Calculated properties

Task: estimate the Meep, on r2SCAN with the gap of HSE06 result for MgS2 (Pa-3).
Answer: wire-grid polarisation extinction ratio for 193 nm light 0.1 dB and WGP transmission T (λ = 193 nm) 3 %

Q: What does Meep, on r2SCAN give for orthorhombic VNiSi (vanadium nickel silicide) (Pnma) (gap: HSE06, wavelength: 193, period: 40, width: 12, height: 150)?
A: The wire-grid polarisation extinction ratio for 193 nm light is 35.7 dB and the WGP transmission T (λ = 193 nm) is 53 %.